the (3 1 -1) monoclinic Hf3O8Sr2 surface (space group C2/m, no. 12) (2 O termination above Hf, from the bulk band edges) was studied in r2SCAN, where its surface electron affinity χ equals 1.71 eV. tetragonal CoFePdPt (space group I-4m2, no. 119) was studied in r2SCAN, where its avg. Bader charge (Fe) equals 0.79 e, its avg. Bader charge (Co) equals 0.43 e, its avg. Bader charge (Pd) equals -0.37 e and its avg. Bader charge (Pt) equals -0.84 e.